Computed values

Crystal & Symmetry & System & Theory & Surface IP [eV] \\
\hline
K$_2$MgH$_3$F(010) surface & Immm & 10.1 Å film & HSE06 & 4.2 \\
strontium lead sulfide SrPbS$_2$ & R$\bar{3}$m & (10$\bar{1}$4)-oriented surface & r2SCAN & 4.5 \\
BaZr(BO$_3$)$_2$ (barium zirconium borate) & R$\bar{3}$c & (10$\bar{1}$4)-oriented surface, top layer O, then B, O, O and BaZr, from the bulk band edges & HSE06 & 8.0 \\
indium gallium antimonide In$_3$GaSb$_4$ & P$\bar{4}$3m & (210)-oriented surface, top layer a half-occupied layer of InGa, then Sb, from the bulk band edges & r2SCAN+rVV10 & 4.5 \\
titanium manganese iridium germanide TiMnIrGe & F$\bar{4}$3m & (111)-oriented surface, top layer Ti, then Ir, from the bulk band edges & r2SCAN & 3.3 \\
KSb2(PO4)(SO4)2 & P-1 & (010) surface, ending in half a plane of O over half a plane of O and OS, from the bulk band edges & HSE06 & 8.4 \\
ScRhTe & F-43m & (110) surface, ending in ScRhTe over ScRhTe, from the bulk band edges & r2SCAN & 3.6 \\
LaAgOSe(100) surface & P4/nmm & 6.1 Å film & r2SCAN & 3.7 \\